Calculated properties

CaLa4Cu6S10 [P-1], holes
functional: HSE06 with spin–orbit coupling
S (300 K, doping 1e+18 cm⁻³): 480 uV/K
S (300 K, doping 1e+19 cm⁻³): 288 uV/K
S (300 K, doping 1e+20 cm⁻³): 132 uV/K
S (300 K, doping 1e+21 cm⁻³): 41 uV/K